Q: What does r²SCAN with HSE06's shift give for amorphous Si50N29C11H10 at 2.714 g/cm³ (remark: a learned potential made the glass; this method failed a lab check: refractive index)?
A: The RI at 633 nm is 2.786.

Task: estimate the r²SCAN with HSE06's shift result for a-In₁₉.₅Zn₁₂.₅Al₅Sn₄.₆O₅₈.₄ (remark: a learned potential made the glass).
Answer: RI at 633 nm 2.049

Task: estimate the r²SCAN with HSE06's shift result for a-Zn₃₈.₁Al₉.₅O₅₂.₄ (remark: a learned potential made the glass).
Answer: RI at 633 nm 1.928

Q: What does r²SCAN with HSE06's shift give for a-In₃₇.₄Mg₃.₃O₅₉.₃ (remark: a learned potential made the glass)?
A: The RI at 633 nm is 2.129.

Q: What does r²SCAN with HSE06's shift give for a-SiCN:H (36 at.% Si, 20 at.% C, 23 at.% N and 21 at.% H, density 2.176 g/cm³) (remark: a learned potential made the glass; this method failed a lab check: refractive index)?
A: The RI at 633 nm is 2.104.

Q: What does r²SCAN with HSE06's shift give for a-Sn₂₃In₁₂.₄O₆₄.₆ (remark: a learned potential made the glass)?
A: The RI at 633 nm is 2.097.

Q: What does r²SCAN with HSE06's shift give for a-BN:H (51 at.% B, 32 at.% N and 17 at.% H, density 2.584 g/cm³) (remark: a learned potential made the glass; this method failed a lab check: refractive index)?
A: The RI at 633 nm is 2.508.

Q: What does r²SCAN with HSE06's shift give for non-crystalline Zn-Sn-Ga-In-O (cation ratio Zn:Sn:Ga:In = 28:27:24:21) (remark: a learned potential made the glass)?
A: The RI at 633 nm is 2.036.

Task: estimate the r²SCAN with HSE06's shift result for a-In₁₈.₃Zn₁₃Sn₉.₄O₅₉.₃ (remark: a learned potential made the glass).
Answer: RI at 633 nm 2.103

Q: What does r²SCAN with HSE06's shift give for amorphous In72Mg28 oxide (remark: a learned potential made the glass)?
A: The RI at 633 nm is 2.050.

Q: What does r²SCAN with HSE06's shift give for a-Zn₂₇.₈Ga₁₀.₅In₇.₃O₅₄.₄ (remark: a learned potential made the glass)?
A: The RI at 633 nm is 2.059.

Q: What does r²SCAN with HSE06's shift give for amorphous In85Ge15 oxide (remark: a learned potential made the glass)?
A: The RI at 633 nm is 2.086.